| compound | symmetry | case | method | remark | result |
|---|---|---|---|---|---|
| baddeleyite (ZrO2) | - | Sr-on-Zr substitution complexed with a Sr-on-Zr substitution | r²SCAN | the host may rearrange around Sr_Zr–Sr_Zr(0); the host may rearrange around Sr_Zr–Sr_Zr(-2) | (0/2−) charge transition level above the VBM 0.71 eV |
| Ag2MgGeO4 | I-4 | Al-on-Ge substitution | r2SCAN with HSE06 band edges | - | (0/1−) charge transition level above the VBM 1.21 eV; (0/1−) charge transition level below the CBM 0.77 eV |
| BiGaTeO6 | P312 | F on O's site | HSE06 | - | (1+/1−) charge transition level above the VBM 2.19 eV; (1+/1−) charge transition level below the CBM 1.39 eV |
| high-temperature LaBO3 | - | vacant La site | r2SCAN with HSE06 band edges | further charges may be stable | (1+/1−) charge transition level above the VBM 0.84 eV; (1+/1−) charge transition level below the CBM 5.41 eV; (2−/3−) charge transition level above the VBM 1.91 eV; (2−/3−) charge transition level below the CBM 4.35 eV |